Calculated properties

## Fe3CrSn2(PO4)6 in #146
r2SCAN+U results
formation energy from the elements: -2.2 eV atom⁻¹

## CaPdAs in Pnma
r2SCAN+rVV10 results
formation energy from the elements: -1.1 eV atom⁻¹

## Ca2Co2B2P4O16(OH)2·4H2O in #2
r2SCAN+U results
formation energy from the elements: -2.1 eV atom⁻¹

## Nb3Se2 in #139, atomically thin sheet, 1 layer thick
MACE-MPA-0 (machine-learned potential) results
remark: doubtful: it includes the strain energy of another functional's geometry
formation energy from the elements: -0.6 eV atom⁻¹

## Ba2Cu2P2Te2O13 in #15
r2SCAN+U results
formation energy from the elements: -2.1 eV atom⁻¹

## Hf5Al3C in #193
r²SCAN results
formation energy from the elements: -0.5 eV atom⁻¹

## KMo3Te3 in #176
r2SCAN+rVV10 results
formation energy from the elements: -0.6 eV atom⁻¹

## iron orthotitanate in #15
r2SCAN+U results
formation energy from the elements: -2.2 eV atom⁻¹
experiment: Fe2TiO4 (Fd-3m): formation enthalpy = -1515 kJ/mol (298 K)